compound, space group, functional, remark, result
As6C6FeMn2, P-31m, DFT-PBEsol, another spin order may be lower, total magnetic moment per formula unit 10.00 μB
stangersite (SnGeS3), P21/c, DFT-PBE, -, net moment 0.00 μB/formula unit